Simulation summary

r²SCAN gives Pd2Ge3 (Pnma) a plasma frequency of 3.66 eV, a rms Fermi velocity of 6.80 ×10⁵ m/s, a resistivity times mean free path of 25.9 ×10⁻¹⁶ Ω m², a lowest plasma frequency of 1.75 eV, a highest plasma frequency of 4.79 eV and a resistivity times mean free path along best axis of 14.5 ×10⁻¹⁶ Ω m².
r²SCAN predicts that triclinic Al$_{2}$BeO$_{6}$Si (P$\bar{1}$, No. 2) has a volume of 9 Å³ per atom.
HSE predicts that tetragonal Cs$_{2}$F$_{4}$K (I4/mmm, No. 139) has a calculated gap of one spin of 8.10 eV.
GW (G0W0@HSE06) gives monoclinic BrI$_{2}$ (C2, No. 5) (remark: doubtful: the step to a band edge, which was taken from another method's bands, may not hold here) a calculated smallest direct gap of 3.200 eV.
r²SCAN+U gives rhombohedral B$_{6}$Ba$_{2}$MnO$_{12}$ (R$\bar{3}$, No. 148) a vibrational free energy (50 K) of 106 meV/atom, a vibrational free energy (100 K) of 105 meV/atom, a vibrational free energy (200 K) of 96 meV/atom, a vibrational free energy (298 K) of 81 meV/atom, a vibrational free energy (600 K) of 8 meV/atom and a vibrational free energy (1000 K) of -138 meV/atom.
HSE gives rhombohedral Ni$_{3}$Si$_{4}$ (R$\bar{3}$m, No. 166) a calculated band gap of 0.0 eV.
r²SCAN gives rhombohedral ScSn$_{4}$V$_{6}$ (R$\bar{3}$m, No. 166) a states at the Fermi level of 0.45 per eV per atom.
r²SCAN predicts that rhombohedral AsGeSc$_{2}$ (R$\bar{3}$m, No. 166) has a unscreened plasma energy of free electrons of 4.29 eV, a least unscreened plasma energy over polarisations of 2.66 eV, a lowest plasmon of 16.76 eV, a sunlight absorbed by an opaque piece of 50 %, a daylight through a 10 nm film of 40 % and a width of hyperbolic range of 0.00 eV.